When amorphous Fe67Y20B13 is calculated with r²SCAN (remark: a learned potential made the glass), the density is 6.34 g/cm³.
We ran r2SCAN+rVV10 on rhombohedral Bi4Te3(10-14) covered by cubic Si(100) and found that its work of separation is 1.34 J m-2, its shortest interatomic distance across the interface is 2.54 angstrom and its interfacial dipole shift is 0.29 eV.
When CaYZn2 [Fm-3m] is calculated with r²SCAN, the volume per atom is 23 Å3/atom.
We ran r²SCAN on BiCrO4Cl [C2/m] (remark: elastically unstable) and found that its elastic tensor component C46 is 4.9 GPa.
We ran SevenNet-0 (machine-learned potential) on BaPdO3 [P6322] and found that its lowest zone-center optical phonon frequency (negative if imaginary) is -36.15 cm-1.
Measurements on CdS (greenockite, P63mc) find a band gap of 2.4 eV. We ran TASK on rock-salt CdS [Fm-3m] and found that its calculated band gap Eg is 1.3 eV.
We ran HSE06 + SOC on hole transport in K4BeP2 [R-3m] and found that its 300 K Seebeck coefficient when doped to 1e+18 carriers per cubic centimeter is 780 μV/K, its 300 K Seebeck coefficient when doped to 1e+19 carriers per cubic centimeter is 582 μV/K, its 300 K Seebeck coefficient when doped to 1e+20 carriers per cubic centimeter is 384 μV/K and its 300 K Seebeck coefficient when doped to 1e+21 carriers per cubic centimeter is 184 μV/K.
We ran r²SCAN on YMnCuGe2 [I-4m2] and found that its per-atom electron population of the occupied Ge(4s) states is 1.4, its band center ε_4s − EF of occupied Ge states is -9.42 eV, its per-atom electron population of the occupied Ge(4p) states is 3.3 and its band center ε_4p − EF of occupied Ge states is -3.48 eV.
When Ni3SnN [Pm-3m] (biaxial ε∥ = +1.5%, (111) plane) is calculated with MACE-MPA-0 (machine-learned potential), the strain energy is 2.536 meV atom⁻¹ and the average in-plane stress (tensile positive) is 2.308 GPa.
When BaSr2S3 [P-3m1] is calculated with r2SCAN+rVV10, the elastic tensor component C11 is 90.7 GPa, the elastic tensor component C12 is 26.8 GPa, the elastic tensor component C13 is 35.7 GPa, the elastic tensor component C33 is 84.8 GPa, the elastic tensor component C44 is 41.6 GPa and the elastic tensor component C14 is 12.3 GPa.
When ThZn3Ga [I4mm] is calculated with r²SCAN, the Im ε_inter at ħω = 3 eV is 16 and the Im ε_inter at ħω = 5 eV is 12.
We ran r2SCAN+rVV10 on amorphous Zr44Ge37Hf19 oxide (remark: a learned potential made the glass) and found that its harmonic heat capacity at 100 K is 0.169 J/g·K, its harmonic heat capacity at 150 K is 0.256 J/g·K, its harmonic heat capacity at 200 K is 0.325 J/g·K, its harmonic heat capacity at 250 K is 0.376 J/g·K, its harmonic heat capacity at 300 K is 0.415 J/g·K and its harmonic heat capacity at 400 K is 0.466 J/g·K.